1. orthorhombic Pt₆Ni₅Fe [#71]: r2SCAN + SOC magnetic hardness parameter κ 1.83, theoretical maximum energy product 109 kJ/m³, total spin magnetisation (μ₀M_spin) 0.74 T